LaGeTe3 in P21/c / r²SCAN+rVV10 / electron occupation of the 5s subshell per tellurium atom: 1.8 / occupied Te 5s band centre relative to the VBM: -10.60 eV / electron occupation of the 5p subshell per tellurium atom: 4.3 / occupied Te 5p band centre relative to the VBM: -2.09 eV
SnGe4 in R3m / OFR2 (remark: doubtful: it includes the strain energy of another functional's geometry) / formation energy per atom: 0.04 eV/atom
MgY8S4(101) surface in I4/m, No. 87, 7.3 Å film / r²SCAN / density of electronic states g(E) within roughly 0.2 eV on either side of the Fermi level: 0.763 states/eV per atom
Ta3Rh3Pd2 in Pmmm, No. 47 / r²SCAN / imaginary part of the interband dielectric function at 3 eV: 20 / imaginary part of the interband dielectric function at 5 eV: 13
Sr0.5Pb0.5TiO3/SrHfO3 on KTaO3(001) / a dielectric-dependent hybrid + SOC / VBM of the first layer relative to the second layer: 1.40 eV / calculated energy gap of the first layer: 2.62 eV / calculated energy gap of the second layer: 6.31 eV
ZrP2S7 in Fddd, No. 70 / r²SCAN+rVV10 shifted to the HSE06 gap / calculated offset of the absorption onset above the band gap: 0.11 eV / E_onset (direct absorption, α = 10/μm): 3.58 eV / direct absorption coefficient at 589 nm: 0.00 per μm / photovoltaic efficiency limit of a 0.5 μm film from direct optical transitions: 10.2 %
Mg2B in P-3m1, No. 164 / r²SCAN / ρ: 2.09 g/cm³ / E_hull (compound itself excluded from the hull): 21 meV per atom / E_coh: 3.27 eV/atom / DOS at EF: 0.26 per eV per atom
CsMgPuF6 in Imma / r²SCAN+U / net spin moment: 0.56 μ_B/atom